First-principles data

formula & space group & system & method & result \\
\hline
RbKCuAs & P2$_1$/m & - & PET-OMat-S (machine-learned potential) & lowest zone-centre optic mode frequency (negative when imaginary) 52.46 1/cm \\
Sc4Zr2Al2ON & I4/mmm & - & r2SCAN & lowest zone-centre optic mode frequency (negative when imaginary) 93.97 1/cm \\
CsNaNb$_2$O$_6$ & Pm & - & MACE-MPA-0 (machine-learned potential) & lowest zone-centre optic mode frequency (negative when imaginary) 69.76 1/cm \\
CdGeO3 & R-3c & at 10 GPa & PBEsol & lowest zone-centre optic mode frequency (negative when imaginary) 92.45 1/cm; average electronic part of the relative permittivity 4.900; mean long-wavelength refractive index 2.214 \\